Computed values

F-Si(O)-CH₂-Si-OH surface dimer / VASP (PBE, initial state) / Si 2p shift of the right atom: 0.16 eV